DFT results

At the a photodiode's simulation (drift-diffusion, with HSE06's gap and AMSET on r2SCAN's bands) level, KSiB3 in R-3m (wavelength: 355, thickness: 2000, diameter: 50, bias: 3, gap: HSE06, bands: semilocal) shows a photodiode 3 dB bandwidth of 9.82 GHz, a QE at 355 nm of 100 %, a bandwidth-efficiency product of 9.82 GHz and a J$_{sat}$ of 567.2 A/cm². According to a photodiode's simulation (drift-diffusion, with HSE06's gap and AMSET on r2SCAN's bands), HfZr$_3$O$_8$ in P$\bar{1}$ (wavelength: 193, thickness: 1000, diameter: 30, bias: 2, gap: HSE06, bands: semilocal) has a photodiode 3 dB bandwidth of 5.50 GHz, a QE at 193 nm of 100 %, a bandwidth-efficiency product of 5.50 GHz and a J$_{sat}$ of 1337.4 A/cm².